* ZrNbC (space group P3m1), 3 + 3 superlattice: PBEsol+SOC density of states within about 0.4 eV of the Fermi level 0.783 states/eV per atom
* MnGaSi (space group I4/mmm): HSE06 density of states within about 0.4 eV of the Fermi level 0.225 states/eV per atom